First-principles data

Ag2La3In (space group No. 123) was studied in DFT (PBEsol), where its cell volume (6 atoms) equals 164.5 Å³ and its volume per atom equals 27.41 Å³. Within PET-OMAD-S (machine-learned potential), Si (space group No. 12) is found to have a cell volume (16 atoms) of 333.2 Å³. Within HSEsol, Zn2SiTe4 (space group I-4) is found to have a cell volume of 400.5 Å³, a number of atoms in the cell of 14 and a volume per atom of 28.61 Å³. Within r2SCAN meta-GGA, Ho4Ni11In20 (space group No. 12) is found to have a cell volume of 1309 Å³, a number of atoms in the cell of 70 and a volume per atom of 18.70 Å³. Within revTPSS, rock-salt ScAs (space group Fm-3m) is found to have a cell volume of 161.7 Å³ and a number of atoms in the cell of 8. MgHg2O3 (space group No. 156) was studied in MS-B86bl, where its cell volume (Z = 1) equals 95.51 Å³. Within r2SCAN meta-GGA, ordered AgGe0.5Si0.5Te2 (space group No. 39) is found to have a cell volume (32 atoms) of 1033 Å³. Ba2PbMnO6 (space group No. 225) was studied in DFT (PBE), where its cell volume (Z = 4) equals 562.4 Å³ and its volume per atom equals 14.06 Å³. Cu4Mn13Al11Te32 (space group No. 81) was studied in r2SCAN+rVV10, where its cell volume equals 1801 Å³ and its number of atoms in the cell equals 60. NbNi6Cu5 (space group No. 10) was studied in r2SCAN meta-GGA, where its cell volume (Z = 1) equals 136.9 Å³ and its volume per atom equals 11.41 Å³. Ti4RhC3 (space group No. 166) was studied in r2SCAN meta-GGA, where its cell volume (hexagonal axes) equals 275.0 Å³ and its number of formula units Z equals 3. Within PBE0, Bi2Mo3O12 (space group No. 14) is found to have a cell volume of 987.4 Å³ and a number of formula units Z of 4. CaAu2Sn2 (space group No. 139) was studied in HISS, where its cell volume (10 atoms) equals 244.6 Å³ and its volume per atom equals 24.46 Å³. Within PET-OMat-S+D3(BJ) (machine-learned potential), CdZnSSe (space group R3m) is found to have a cell volume (hexagonal axes) of 286.6 Å³ and a number of formula units Z of 3. Within r2SCAN meta-GGA, ordered Zr0.5Ti0.5Zn2Al5 (space group No. 2) is found to have a cell volume (16 atoms) of 261.8 Å³. Within PET-OMat-S (machine-learned potential), InGaBAs3 (space group Imm2) is found to have a cell volume (Z = 2) of 262.5 Å³.